With r²SCAN, we obtain for orthorhombic CuIr2La2 (#71) an energy above the convex hull of 32 meV/atom, a cohesive energy Ec of 5.82 eV per atom, a total density of states (TDOS) at EF of 0.56 per eV per atom, an unenhanced Sommerfeld coefficient γ of 6.65 mJ/(mol K²), a volumetric mass density of 11.27 g/cm³ and a heat of formation with spin-orbit effects included of -0.601 eV per atom.
Calculations on Ga0.61Si0.24In0.08Zn0.07O1.585 glass with r2SCAN+rVV10 (remark: a learned potential made the glass) yield a lattice vibrational entropy at 300 K of 2.20 k_B per atom and a zero-point energy of 78.9 meV/atom.
Calculations on tetragonal LuRb2F4 (#139) with r2SCAN+rVV10 yield an energy above the convex hull of 124 meV/atom, a cohesive energy Ec of 4.71 eV per atom, a total density of states (TDOS) at EF of 0.14 per eV per atom, an unenhanced Sommerfeld coefficient γ of 2.38 mJ/(mol K²) and a volumetric mass density of 3.69 g/cm³.
Calculations on rhombohedral bismuth (Bi) (#166) with r2SCAN+rVV10 yield a constant-volume heat capacity at 50 K of 17.4 J/(mol K), a constant-volume heat capacity at 100 K of 22.5 J/(mol K), a constant-volume heat capacity at 200 K of 24.3 J/(mol K), a constant-volume heat capacity at 298 K of 24.6 J/(mol K), a constant-volume heat capacity at 600 K of 24.9 J/(mol K) and a constant-volume heat capacity at 1000 K of 24.9 J/(mol K). As measured, it has a heat capacity of 25.4 J/(mol K) (rhombohedral, 273 to 373 K).
With PBEsol+DMFT, we obtain for tetragonal WNbVC3 (#107) (+0.5% uniaxial strain parallel to [100]) an electronic specific heat coefficient Cel/T of 7.860 mJ/(mol K²).
With r2SCAN+rVV10, we obtain for triclinic thallium carbodiimide (Tl2CN2) (#2) a phonon entropy Sph(50 K) of 42.0 J/(mol K), a phonon entropy Sph(100 K) of 82.0 J/(mol K), a phonon entropy Sph(200 K) of 137.0 J/(mol K), a phonon entropy Sph(298 K) of 173.5 J/(mol K), a phonon entropy Sph(600 K) of 246.0 J/(mol K) and a phonon entropy Sph(1000 K) of 304.0 J/(mol K).
With r2SCAN+U, we obtain for triclinic SrMgNiP2O8 (#2) a constant-volume heat capacity at 50 K of 30 J/(mol K), a constant-volume heat capacity at 100 K of 88 J/(mol K), a constant-volume heat capacity at 200 K of 170 J/(mol K), a constant-volume heat capacity at 298 K of 218 J/(mol K), a constant-volume heat capacity at 600 K of 283 J/(mol K) and a constant-volume heat capacity at 1000 K of 308 J/(mol K).
Calculations on orthorhombic Cd2SeO3F2 (#62) with r²SCAN yield a constant-volume heat capacity at 50 K of 44.8 J/(mol K), a constant-volume heat capacity at 100 K of 92.0 J/(mol K), a constant-volume heat capacity at 200 K of 141.6 J/(mol K), a constant-volume heat capacity at 298 K of 164.8 J/(mol K), a constant-volume heat capacity at 600 K of 188.8 J/(mol K) and a constant-volume heat capacity at 1000 K of 195.2 J/(mol K).
With r²SCAN, we obtain for hexagonal CoWP (#189) an energy above the convex hull of 9 meV/atom, a cohesive energy Ec of 5.72 eV per atom, a total density of states (TDOS) at EF of 0.64 per eV per atom, an unenhanced Sommerfeld coefficient γ of 4.50 mJ/(mol K²), a volumetric mass density of 12.63 g/cm³ and a heat of formation with spin-orbit effects included of -0.347 eV per atom.
With r²SCAN, we obtain for monoclinic Sn2Be2As3P (#5) a constant-volume heat capacity at 50 K of 44.0 J/(mol K), a constant-volume heat capacity at 100 K of 94.4 J/(mol K), a constant-volume heat capacity at 200 K of 148.0 J/(mol K), a constant-volume heat capacity at 298 K of 171.2 J/(mol K), a constant-volume heat capacity at 600 K of 191.2 J/(mol K) and a constant-volume heat capacity at 1000 K of 196.8 J/(mol K).
With PET-OMAD-S (machine-learned potential), we obtain for tetragonal YCaSe2 (#123) an absolute entropy at 298.15 K of 139.24 J/(mol K).
With r2SCAN+rVV10, we obtain for Zr0.95Ti0.05O2 glass (remark: a learned potential made the glass) a lattice vibrational entropy at 300 K of 2.20 k_B per atom and a zero-point energy of 68.9 meV/atom.
With r²SCAN, we obtain for TiNi14Cu (P4/mmm) an energy above the convex hull of 51 meV/atom, a cohesive energy Ec of 4.67 eV per atom, a total density of states (TDOS) at EF of 1.11 per eV per atom, an unenhanced Sommerfeld coefficient γ of 42.1 mJ/(mol K²) and a volumetric mass density of 8.96 g/cm³.
With r²SCAN, we obtain for monoclinic Rh6Nb5Mg (#10) an energy above the convex hull of 55 meV/atom, a cohesive energy Ec of 5.98 eV per atom, a total density of states (TDOS) at EF of 0.68 per eV per atom, an unenhanced Sommerfeld coefficient γ of 19.1 mJ/(mol K²) and a volumetric mass density of 9.80 g/cm³.
With PBEsol+DMFT, we obtain for monoclinic TiMoSSe3 (#6) an electronic specific heat coefficient Cel/T of 10.296 mJ/(mol K²).
Calculations on orthorhombic Pd3Cu3V2 (#21) with PBEsol+DMFT (remark: not the ground state) yield an electronic specific heat coefficient Cel/T of 75.448 mJ/(mol K²).
Calculations on rhombohedral GaTi3Mg2O8 (#166) with PBEsol+DMFT yield an electronic specific heat coefficient Cel/T of 45.81 mJ/(mol K²).
Calculations on tetragonal MnLaSbO (#129) with r²SCAN yield a phonon entropy Sph(50 K) of 16.0 J/(mol K), a phonon entropy Sph(100 K) of 47.2 J/(mol K), a phonon entropy Sph(200 K) of 97.6 J/(mol K), a phonon entropy Sph(298 K) of 133.2 J/(mol K), a phonon entropy Sph(600 K) of 199.6 J/(mol K) and a phonon entropy Sph(1000 K) of 250.0 J/(mol K).
With r²SCAN, we obtain for tetragonal Al4GaRu5 (#123) an energy above the convex hull of 2 meV/atom, a cohesive energy Ec of 5.51 eV per atom, a total density of states (TDOS) at EF of 0.78 per eV per atom, an unenhanced Sommerfeld coefficient γ of 18.4 mJ/(mol K²) and a volumetric mass density of 8.52 g/cm³.
Calculations on cubic NbMn (#221) with PBEsol+DMFT yield an electronic specific heat coefficient Cel/T of 1.908 mJ/(mol K²).
Calculations on YAgCr2O8 (I-4) with r²SCAN yield a constant-volume heat capacity at 50 K of 44 J/(mol K), a constant-volume heat capacity at 100 K of 108 J/(mol K), a constant-volume heat capacity at 200 K of 182 J/(mol K), a constant-volume heat capacity at 298 K of 222 J/(mol K), a constant-volume heat capacity at 600 K of 271 J/(mol K) and a constant-volume heat capacity at 1000 K of 288 J/(mol K).
With r²SCAN, we obtain for monoclinic Ga2S3 (Cc) a frequency of the lowest Γ-point optical mode (negative values denote imaginary frequencies) of 76.95 cm-1, a linear CTE α_avg (300 K) of 9.070 10⁻⁶/K, a Grüneisen coefficient at a temperature of 300 K of 0.601, an isobaric heat capacity at 300 K of 111.05 J/(mol K) and an absolute entropy at 298.15 K of 139.75 J/(mol K). Measurements on it find a heat capacity of 24.999 cal/(mol K) (298 K) and a standard entropy of 139.75 J/(mol K) (298 K).
With r²SCAN, we obtain for tetragonal AlAuPd2 (#123) an energy above the convex hull of 48 meV/atom, a cohesive energy Ec of 4.39 eV per atom, a total density of states (TDOS) at EF of 0.18 per eV per atom, an unenhanced Sommerfeld coefficient γ of 1.68 mJ/(mol K²), a volumetric mass density of 12 g/cm³ and a heat of formation with spin-orbit effects included of -0.596 eV per atom.
With r²SCAN, we obtain for monoclinic Ag2CuY8 (#8) an energy above the convex hull of 108 meV/atom, a cohesive energy Ec of 3.93 eV per atom, a total density of states (TDOS) at EF of 0.80 per eV per atom, an unenhanced Sommerfeld coefficient γ of 20.7 mJ/(mol K²) and a volumetric mass density of 5.27 g/cm³.
With r²SCAN, we obtain for Cu4InP10 (R3m) an energy above the convex hull of 31 meV/atom, a cohesive energy Ec of 3.62 eV per atom, a total density of states (TDOS) at EF of 0.31 per eV per atom, an unenhanced Sommerfeld coefficient γ of 10.9 mJ/(mol K²) and a volumetric mass density of 4.15 g/cm³.
Calculations on Rb2Po5 (C2/m) with r2SCAN+rVV10 yield an energy above the convex hull of 1 meV/atom, a cohesive energy Ec of 2.54 eV per atom, a total density of states (TDOS) at EF of 0.06 per eV per atom, an unenhanced Sommerfeld coefficient γ of 1.05 mJ/(mol K²), a volumetric mass density of 6.86 g/cm³ and a heat of formation with spin-orbit effects included of -0.504 eV per atom.
Calculations on tetragonal Ru2CaBGe2 (#123) with PBEsol+DMFT yield an electronic specific heat coefficient Cel/T of 6.000 mJ/(mol K²).
Calculations on monoclinic HfBaGe2O7 (#5) with r²SCAN yield a phonon entropy Sph(50 K) of 20 J/(mol K), a phonon entropy Sph(100 K) of 64 J/(mol K), a phonon entropy Sph(200 K) of 155 J/(mol K), a phonon entropy Sph(298 K) of 231 J/(mol K), a phonon entropy Sph(600 K) of 393 J/(mol K) and a phonon entropy Sph(1000 K) of 526 J/(mol K).
With PBEsol+DMFT, we obtain for orthorhombic Ir3Ru2NiBa3As6 (#22) (-1.2% (100) biaxial strain) an electronic specific heat coefficient Cel/T of 21.12 mJ/(mol K²).
With r²SCAN, we obtain for hexagonal AlZr3 (#194) an energy above the convex hull of 9 meV/atom, a cohesive energy Ec of 5.47 eV per atom, a total density of states (TDOS) at EF of 0.60 per eV per atom, an unenhanced Sommerfeld coefficient γ of 5.68 mJ/(mol K²) and a volumetric mass density of 5.92 g/cm³. In experiments on AlZr3 (Pm-3m), the density is 5.971 g/cm³ (X-ray density).
With PBEsol+DMFT, we obtain for B2 InRh (+0.5% uniaxial strain parallel to [111]) an electronic specific heat coefficient Cel/T of 4.494 mJ/(mol K²).
With r²SCAN, we obtain for trigonal Ga4Ti8C3N (#164) an energy above the convex hull of 1 meV/atom, a cohesive energy Ec of 5.75 eV per atom, a total density of states (TDOS) at EF of 0.35 per eV per atom, an unenhanced Sommerfeld coefficient γ of 13.3 mJ/(mol K²) and a volumetric mass density of 5.50 g/cm³.